Calculated properties

Q: What does GFN1-xTB (tight binding) give for In$_3$Al$_3$NP$_5$ in No. 156?
A: The cell volume V is 268.0 Å³, the number of formula units Z is 1 and the volume per atom is 22.33 Å³.

Q: What does r2SCAN give for Co$_6$Pd$_3$C in No. 69?
A: The cell volume V (Z = 4) is 483.2 Å³.

Task: estimate the LDA result for SnGe in C2/m.
Answer: cell volume V 180.7 Å³ and number of formula units Z 4

Q: What does r2SCAN give for In$_2$Ga$_2$Te$_3$S in No. 65?
A: The cell volume V is 938.6 Å³ and the number of formula units Z is 4.

Q: What does r2SCAN give for La3AgSnS7 in P63?
A: The cell volume V is 575.3 Å³ and the number of atoms in the cell is 24.

Q: What does HSE12s give for Sr4Ti2MoRuO12 in I4/mmm?
A: The cell volume V (Z = 2) is 475.7 Å³ and the volume per atom is 11.89 Å³.

Task: estimate the PBEsol result for CuGeAsTe in No. 160.
Answer: cell volume V (hexagonal axes, 12 atoms) 290.9 Å³

Q: What does GAM give for ordered In$_{1.5}$Ga$_{0.5}$NAs in No. 8?
A: The cell volume V (16 atoms) is 343.4 Å³.

Q: What does r2SCAN give for Hf$_5$CuSn$_3$ in No. 193?
A: The cell volume V (Z = 2) is 366.5 Å³ and the volume per atom is 20.36 Å³.

Q: What does LAK give for rock salt YTe in No. 225?
A: The cell volume V is 244.0 Å³, the number of formula units Z is 4 and the volume per atom is 30.50 Å³.

Q: What does r2SCAN give for Pd$_2$PtAgB in No. 123?
A: The cell volume V (5 atoms) is 72.40 Å³.

Q: What does LDA give for ordered TiIn$_{0.2}$Al$_{0.8}$ in No. 123?
A: The cell volume V is 158.5 Å³ and the number of atoms in the cell is 10.

Q: What does optPBE-vdW give for PtZn3 in P-6m2?
A: The cell volume V (Z = 1) is 61.58 Å³ and the volume per atom is 15.39 Å³.

Q: What does r2SCAN give for Pd4Ge2Si3 in Amm2?
A: The cell volume V is 284.4 Å³, the number of formula units Z is 2 and the volume per atom is 15.80 Å³.

Q: What does r2SCAN+U give for Cs$_3$NiO$_2$(O$_2$)$_2$ in No. 2?
A: The cell volume V is 454.0 Å³, the number of formula units Z is 2 and the volume per atom is 22.70 Å³.

Q: What does r2SCAN+rVV10 give for LiPrO2 in P21/c?
A: The cell volume V (16 atoms) is 200.8 Å³.

Q: What does PBE give for Ba$_2$NCl in No. 166?
A: The cell volume V (hexagonal axes, 12 atoms) is 342.1 Å³ and the volume per atom is 28.51 Å³.

Task: estimate the r2SCAN+rVV10 result for intermetallic ScHg2Sn in I4/mmm, no. 139.
Answer: cell volume V 376.0 Å³ and number of atoms in the cell 16

Q: What does r2SCAN give for La$_2$Au$_3$Al$_4$Si$_2$ in No. 65?
A: The cell volume V (Z = 2) is 446.4 Å³.

Q: What does r2SCAN give for Y$_3$Mg$_7$Cu$_2$ in No. 166?
A: The cell volume V (hexagonal axes, Z = 3) is 827.6 Å³.

Q: What does r2SCAN give for LiC$_5$H$_3$O$_4$N$_2$·H$_2$O in No. 1?
A: The cell volume V (Z = 1) is 173.7 Å³ and the volume per atom is 9.650 Å³.

Task: estimate the PBE result for B$_4$CN$_4$ in No. 8.
Answer: cell volume V (36 atoms) 425.9 Å³

Task: estimate the r2SCAN+rVV10 result for OsV$_2$N$_6$H$_6$ in No. 193.
Answer: cell volume V 225.9 Å³ and number of atoms in the cell 30

Q: What does HSEsol give for CsPb$_2$InSe$_6$ in No. 1?
A: The cell volume V is 326.2 Å³ and the number of formula units Z is 1.

Q: What does PBEsol give for BaPdRhGe$_2$ in No. 5?
A: The cell volume V (Z = 6) is 627.4 Å³.

Task: estimate the r2SCAN result for LiCaB$_9$ in No. 12.
Answer: cell volume V (Z = 4) 431.2 Å³ and volume per atom 9.800 Å³

Q: What does r2SCAN+D3(BJ) give for RbScGeBr$_6$ in No. 149?
A: The cell volume V (Z = 1) is 317.7 Å³.

Q: What does PBEsol give for LaCu$_2$BiO$_2$S$_2$ in No. 35?
A: The cell volume V is 767.7 Å³, the number of atoms in the cell is 48 and the volume per atom is 15.99 Å³.

Task: estimate the PET-OMat-S (machine-learned potential) result for ordered Y$_3$ZnAl$_{0.5}$In$_{1.5}$ in No. 107.
Answer: cell volume V 596.6 Å³ and number of atoms in the cell 24

Q: What does r2SCAN give for Ti$_3$Ni$_7$P$_4$ in No. 12?
A: The cell volume V is 329.6 Å³ and the number of atoms in the cell is 28.

Task: estimate the LDA result for ZrOTe in P4/nmm.
Answer: cell volume V 111.9 Å³ and number of atoms in the cell 6

Task: estimate the LDA result for tetragonal WO$_3$ in No. 129.
Answer: cell volume V (8 atoms) 109.1 Å³